DFT results

formula; symmetry; case; theory; remark; result
Ba2SrWO6; R-3; electrons; r²SCAN with spin–orbit coupling; -; "S (600 K, doping 1e+18 cm⁻³) -685 μV K⁻¹; S (600 K, doping 1e+19 cm⁻³) -486 μV K⁻¹; S (600 K, doping 1e+20 cm⁻³) -291 μV K⁻¹; S (600 K, doping 1e+21 cm⁻³) -119 μV K⁻¹"
C16H24AgKN4O12; I4/m; electrons; HSE06 with spin–orbit coupling; The electrons are so heavy that they may hop rather than move in bands, which the calculation assumes; "S (600 K, doping 1e+18 cm⁻³) -709 μV K⁻¹; S (600 K, doping 1e+19 cm⁻³) -511 μV K⁻¹; S (600 K, doping 1e+20 cm⁻³) -310 μV K⁻¹"
Bi4V2O11; P-1; holes; r²SCAN with spin–orbit coupling; -; "S (600 K, doping 1e+18 cm⁻³) 742 μV K⁻¹; S (600 K, doping 1e+19 cm⁻³) 544 μV K⁻¹; S (600 K, doping 1e+20 cm⁻³) 346 μV K⁻¹; S (600 K, doping 1e+21 cm⁻³) 154 μV K⁻¹"
AgBi(SO4)2; R-3; electrons; r²SCAN with spin–orbit coupling; -; "S (600 K, doping 1e+18 cm⁻³) -675 μV K⁻¹; S (600 K, doping 1e+19 cm⁻³) -477 μV K⁻¹; S (600 K, doping 1e+20 cm⁻³) -282 μV K⁻¹; S (600 K, doping 1e+21 cm⁻³) -106 μV K⁻¹"
SrLa2Se4; I-42d; holes; r²SCAN with spin–orbit coupling; -; "S (600 K, doping 1e+18 cm⁻³) 647 μV K⁻¹; S (600 K, doping 1e+19 cm⁻³) 450 μV K⁻¹; S (600 K, doping 1e+20 cm⁻³) 265 μV K⁻¹; S (600 K, doping 1e+21 cm⁻³) 119 μV K⁻¹"
WMo2Te2Se4; P3m1; holes; r²SCAN with spin–orbit coupling; The undoped crystal's own electrons and holes change the coefficient by 10 μV/K or more up to 10¹⁹ per cm³ at 600 K and up to 10²⁰ at 900 K, and the second set's often at heavier doping and lower temperature too. Those values, of which some even have their sign reversed, hang on the gap, and on giving electrons and holes the same relaxation time. r2SCAN usually makes a gap too narrow. HSE06 gives these bands a gap of 0.69 eV; "S (600 K, doping 1e+18 cm⁻³) 194 μV K⁻¹; S (600 K, doping 1e+19 cm⁻³) 457 μV K⁻¹; S (600 K, doping 1e+20 cm⁻³) 273 μV K⁻¹; S (600 K, doping 1e+21 cm⁻³) 90 μV K⁻¹"
Zn(NH3)2Se4; P2_1; holes; r²SCAN with spin–orbit coupling; The undoped crystal's own electrons and holes change the coefficient by 10 μV/K or more up to 10¹⁸ per cm³ at 900 K, and the second set's often at heavier doping and lower temperature too. Those values hang on the gap, and on giving electrons and holes the same relaxation time. r2SCAN usually makes a gap too narrow. HSE06 gives these bands a gap of 1.80 eV; "S (600 K, doping 1e+18 cm⁻³) 714 μV K⁻¹; S (600 K, doping 1e+19 cm⁻³) 516 μV K⁻¹; S (600 K, doping 1e+20 cm⁻³) 320 μV K⁻¹; S (600 K, doping 1e+21 cm⁻³) 135 μV K⁻¹"
La3Si3Cl2; C2/m; electrons; r²SCAN with spin–orbit coupling; The undoped crystal's own electrons and holes change the coefficient by 10 μV/K or more up to 10²¹ per cm³ at 300 K, up to 10²¹ at 600 K and up to 10²¹ at 900 K, and the second set's often at heavier doping and lower temperature too. Those values hang on the overlap, and on giving electrons and holes the same relaxation time. r2SCAN can close a real gap. HSE06 gives these bands no gap; "S (600 K, doping 1e+18 cm⁻³) -17 μV K⁻¹; S (600 K, doping 1e+19 cm⁻³) -17 μV K⁻¹; S (600 K, doping 1e+20 cm⁻³) -17 μV K⁻¹; S (600 K, doping 1e+21 cm⁻³) -16 μV K⁻¹"
diantimony trisulfide (Sb2S3); C2/m; electrons; HSE06 with spin–orbit coupling; -; "S (600 K, doping 1e+18 cm⁻³) -578 μV K⁻¹; S (600 K, doping 1e+19 cm⁻³) -381 μV K⁻¹; S (600 K, doping 1e+20 cm⁻³) -192 μV K⁻¹; S (600 K, doping 1e+21 cm⁻³) -38 μV K⁻¹"
Ga4As3P; P-43m; electrons; HSE06 with spin–orbit coupling; -; "S (600 K, doping 1e+18 cm⁻³) -368 μV K⁻¹; S (600 K, doping 1e+19 cm⁻³) -239 μV K⁻¹; S (600 K, doping 1e+20 cm⁻³) -177 μV K⁻¹; S (600 K, doping 1e+21 cm⁻³) -77 μV K⁻¹"
Sr2SnTe2S2; P2_1/m; holes; r²SCAN with spin–orbit coupling; The undoped crystal's own electrons and holes change the coefficient by 10 μV/K or more up to 10¹⁸ per cm³ at 600 K and up to 10¹⁹ at 900 K, and the second set's often at heavier doping and lower temperature too. Those values, of which some even have their sign reversed, hang on the gap, and on giving electrons and holes the same relaxation time. r2SCAN usually makes a gap too narrow. HSE06 gives these bands a gap of 0.87 eV; "S (600 K, doping 1e+18 cm⁻³) 413 μV K⁻¹; S (600 K, doping 1e+19 cm⁻³) 318 μV K⁻¹; S (600 K, doping 1e+20 cm⁻³) 146 μV K⁻¹; S (600 K, doping 1e+21 cm⁻³) 36 μV K⁻¹"
elpasolite K2LiAlF6; -; holes; r²SCAN with spin–orbit coupling; -; "S (600 K, doping 1e+18 cm⁻³) 869 μV K⁻¹; S (600 K, doping 1e+19 cm⁻³) 671 μV K⁻¹; S (600 K, doping 1e+20 cm⁻³) 472 μV K⁻¹; S (600 K, doping 1e+21 cm⁻³) 273 μV K⁻¹"
Ca2P2Se6; P2_1/c; electrons; r²SCAN with spin–orbit coupling; -; "S (600 K, doping 1e+18 cm⁻³) -711 μV K⁻¹; S (600 K, doping 1e+19 cm⁻³) -512 μV K⁻¹; S (600 K, doping 1e+20 cm⁻³) -317 μV K⁻¹; S (600 K, doping 1e+21 cm⁻³) -134 μV K⁻¹"
alpha-ZrI2; P21/m; electrons; HSE06 with spin–orbit coupling; -; "S (600 K, doping 1e+18 cm⁻³) -497 μV K⁻¹; S (600 K, doping 1e+19 cm⁻³) -512 μV K⁻¹; S (600 K, doping 1e+20 cm⁻³) -319 μV K⁻¹; S (600 K, doping 1e+21 cm⁻³) -128 μV K⁻¹"
TiSn3O8; Immm; electrons; HSE06 with spin–orbit coupling; -; "S (600 K, doping 1e+18 cm⁻³) -637 μV K⁻¹; S (600 K, doping 1e+19 cm⁻³) -440 μV K⁻¹; S (600 K, doping 1e+20 cm⁻³) -250 μV K⁻¹; S (600 K, doping 1e+21 cm⁻³) -99 μV K⁻¹"
In3GaO6; Ia-3; electrons; r²SCAN with spin–orbit coupling; -; "S (600 K, doping 1e+18 cm⁻³) -385 μV K⁻¹; S (600 K, doping 1e+19 cm⁻³) -197 μV K⁻¹; S (600 K, doping 1e+20 cm⁻³) -63 μV K⁻¹"
Na3Ga(HPO4)(PO4)(OH); C2/m; holes; HSE06 with spin–orbit coupling; The holes are so heavy that they may hop rather than move in bands, which the calculation assumes; "S (600 K, doping 1e+18 cm⁻³) 770 μV K⁻¹; S (600 K, doping 1e+19 cm⁻³) 572 μV K⁻¹; S (600 K, doping 1e+20 cm⁻³) 373 μV K⁻¹; S (600 K, doping 1e+21 cm⁻³) 171 μV K⁻¹"
Sr3SbN; P6_3/mmc; holes; r²SCAN with spin–orbit coupling; -; "S (600 K, doping 1e+18 cm⁻³) 447 μV K⁻¹; S (600 K, doping 1e+19 cm⁻³) 257 μV K⁻¹; S (600 K, doping 1e+20 cm⁻³) 111 μV K⁻¹; S (600 K, doping 1e+21 cm⁻³) 58 μV K⁻¹"
Ba3SrTa2O9; P63/m; electrons; HSE06 with spin–orbit coupling; -; "S (600 K, doping 1e+18 cm⁻³) -654 μV K⁻¹; S (600 K, doping 1e+19 cm⁻³) -457 μV K⁻¹; S (600 K, doping 1e+20 cm⁻³) -270 μV K⁻¹; S (600 K, doping 1e+21 cm⁻³) -131 μV K⁻¹"
silver diphosphide (AgP2); P2_1/c; electrons; HSE06 with spin–orbit coupling; -; "S (600 K, doping 1e+18 cm⁻³) -557 μV K⁻¹; S (600 K, doping 1e+19 cm⁻³) -362 μV K⁻¹; S (600 K, doping 1e+20 cm⁻³) -193 μV K⁻¹; S (600 K, doping 1e+21 cm⁻³) -105 μV K⁻¹"
chalcopyrite magnesium germanium diphosphide; -; holes; HSE06 with spin–orbit coupling; -; "S (600 K, doping 1e+18 cm⁻³) 588 μV K⁻¹; S (600 K, doping 1e+19 cm⁻³) 395 μV K⁻¹; S (600 K, doping 1e+20 cm⁻³) 229 μV K⁻¹; S (600 K, doping 1e+21 cm⁻³) 107 μV K⁻¹"
orthorhombic GeS2; Fdd2; electrons; r²SCAN with spin–orbit coupling; -; "S (600 K, doping 1e+18 cm⁻³) -700 μV K⁻¹; S (600 K, doping 1e+19 cm⁻³) -501 μV K⁻¹; S (600 K, doping 1e+20 cm⁻³) -304 μV K⁻¹; S (600 K, doping 1e+21 cm⁻³) -119 μV K⁻¹"
Ca2ZnWN4; Pmn2_1; electrons; r²SCAN with spin–orbit coupling; -; "S (600 K, doping 1e+18 cm⁻³) -682 μV K⁻¹; S (600 K, doping 1e+19 cm⁻³) -484 μV K⁻¹; S (600 K, doping 1e+20 cm⁻³) -285 μV K⁻¹; S (600 K, doping 1e+21 cm⁻³) -96 μV K⁻¹"
Sr5SnSe6; C2/m; holes; HSE06 with spin–orbit coupling; -; "S (600 K, doping 1e+18 cm⁻³) 733 μV K⁻¹; S (600 K, doping 1e+19 cm⁻³) 534 μV K⁻¹; S (600 K, doping 1e+20 cm⁻³) 336 μV K⁻¹; S (600 K, doping 1e+21 cm⁻³) 134 μV K⁻¹"